Calculations on a pair of Be_Sn and Sn_Be antisite defects in chalcopyrite BeSnP2 (charge: 0) with r²SCAN yield an energy cost of swapping two nearby atoms of 1.11 eV.
Calculations on Ba and Pt on each other's sites in Ba2Pt (space group R-3m) (charge: 0) with r2SCAN+rVV10 yield an energy cost of swapping two nearby atoms of 4.87 eV.
Calculations on a pair of In_Rh and Rh_In antisite defects in Sc5Rh2In4 (space group Pbam) (charge: 0) with r²SCAN yield an energy cost of swapping two nearby atoms of 1.33 eV.
Calculations on Co and Mn on each other's sites in Mn3Co20B6 (space group Fm-3m) (charge: 0) with r²SCAN yield an energy cost of swapping two nearby atoms of 0.04 eV.
Calculations on Mg and Zn on each other's sites in MgZn3Se4 (space group P-43m) (charge: 0) with r²SCAN yield an energy cost of swapping two nearby atoms of -0.05 eV.
Calculations on a pair of B_Na and Na_B antisite defects in γ-Na2B4O7 (charge: 0) with r²SCAN (remark: ends as another defect, in which an exchanged atom lies far from the site that it was given) yield an energy cost of swapping two nearby atoms of 3.15 eV.
With r²SCAN, we obtain for a pair of Hf_Si and Si_Hf antisite defects in Ru2HfSi (space group Fm-3m) (charge: 0) an energy cost of swapping two nearby atoms of 1.21 eV.
Calculations on Ag and Zn on each other's sites in AgZnAsS3 (space group Cc) (charge: 0) with r²SCAN yield an energy cost of swapping two nearby atoms of 0.57 eV.
Calculations on a pair of Al_La and La_Al antisite defects in rhombohedral LaAlO3 (space group R-3c) (charge: 0) with r²SCAN yield an energy cost of swapping two nearby atoms of 9.02 eV.
With r²SCAN, we obtain for a pair of Cu_Te and Te_Cu antisite defects in pyrite CuTe2 (charge: 0) an energy cost of swapping two nearby atoms of 1.28 eV.
With r2SCAN+U, we obtain for Ba and Sr on each other's sites in BaSrFe4O8 (space group P-31m) (charge: 0) an energy cost of swapping two nearby atoms of 0.99 eV.